Calculated properties

compound & symmetry & functional & intrinsic charge-carrier density (ni, 600 K) [per cm³] & intrinsic charge-carrier density (ni, 900 K) [per cm³] \\
\hline
CuInZrSeS2 & Cmcm & HSE06+SOC & 4.7e+15 & 3e+17 \\